Simulation summary

* Rh2WMg (space group P4/mmm): r2SCAN meta-GGA W 5d projected DOS at the Fermi level (states/eV per W atom) 0.85, Rh 4d projected DOS at the Fermi level (states/eV per Rh atom) 0.46
* NbY3O7 (space group C2221): r²SCAN shifted to the HSE06 gap direct-transition absorption onset at α = 1 × 10⁴ cm⁻¹ 4.78 eV, calculated absorption onset energy minus bandgap 0.37 eV, direct-transition absorption onset at α = 10 × 10⁴ cm⁻¹ 5.25 eV, absorption coefficient at 589 nm from direct transitions 0.00 per μm, η_max of an ideal 0.5 μm thick solar cell (direct transitions only) 0.0 %
* L12 AlPt3, +1.6% equibiaxial strain in (110): MEAM (force field) total energy per atom referenced to zero strain 8.049 meV per atom, avg. in-plane stress (+ = tension) 5.509 GPa
* NiMgTb (space group Cmcm), V(Ni)[0], in the nickel-rich limit: r2SCAN meta-GGA unrelaxed formation energy E_f 1.07 eV, change in total magnetic moment excluding 4f moments 0.0 Bohr magnetons
* LaSbF8 (space group P21/m): r2SCAN meta-GGA Sb 5p PDOS per atom integrated over occupied states 0.8, Sb 5p-band center vs. VBM (occupied states) -4.64 eV, F 2p PDOS per atom integrated over occupied states 5.5, F 2p-band center vs. VBM (occupied states) -2.04 eV
* Cd2Hf5B8 (space group P-3m1): r2SCAN meta-GGA magnetic moment per atom 0.00 Bohr magnetons per atom
* Ag5LuF8 (space group I-4): r²SCAN shifted to the HSE06 gap index of refraction at 589 nm for light polarized perpendicular to the c-axis 1.85, refractive index along the c axis at 589 nm 1.84
* Sn3ZnNi12 (space group P4/mmm): r2SCAN meta-GGA plasma frequency 2.66 eV, root-mean-square Fermi velocity 2.21 ×10⁵ m/s, ρλ 19.2 ×10⁻¹⁶ Ω m², minimum plasma energy ħω_p 2.30 eV, ωp,max 2.82 eV, ρ0λ along the best axis 17.1 ×10⁻¹⁶ Ω m²